DFT results

YbMo6S8 (R-3, #148) was studied in DFT (r2SCAN), where its hydrostatic bulk modulus equals 75.1 GPa.
Within DFT (r2SCAN), layered perovskite neodymium dititanate is found to have a hydrostatic bulk modulus of 154 GPa.